First-principles data

Formula  Space group  Theory  Mean electron effective mass [electron masses]
monoclinic C<sub>9</sub>H<sub>7</sub>Br<sub>2</sub>NO<sub>2</sub>  Cc, No. 9  r2SCAN+rVV10  5.50
cubic Ag<sub>3</sub>PS<sub>4</sub>  P-43n, No. 218  r²SCAN  0.25
triclinic C<sub>4</sub>H<sub>20</sub>MnN<sub>2</sub>O<sub>10</sub>S<sub>2</sub>  P-1, No. 2  r2SCAN+U+rVV10  1.80
Cs2KPdF6  I4/mmm  r²SCAN  36.00